Calculated properties

| crystal | symmetry | theory | result | lab value |
|---|---|---|---|---|
| Ni3Al | I4/mmm | DFT (PBEsol) | calculated band gap 0.00 eV | Ni3Al (phase not stated): band gap 0 eV (metallic, no gap) |
| In4NP2As | P-4m2 | DFT (PBEsol) | minimum optical phonon frequency ω_min at the Γ point (imaginary modes negative) 44.35 1/cm | - |
| BiInSe3 | R3m, No. 160 | DFT (r2SCAN) | Kurtz–Perry effective second-harmonic generation coefficient d_KP 45.7 pm/V; maximum second-order NLO coefficient d for co-polarized fundamental and SH waves 60.6 pm/V; Miller δ 0.034 pm/V | - |
| Ba3CaTe4 | P2/c | r2SCAN+rVV10 | bulk modulus divided by modulus of rigidity 1.73; longitudinal sound velocity 3.50 km s⁻¹; sound velocity v_T (shear mode) 2.00 km s⁻¹; Debye-averaged speed of sound 2.22 km s⁻¹; θ_Debye 193 K; glass limit of κ_lat 0.35 W/m·K | - |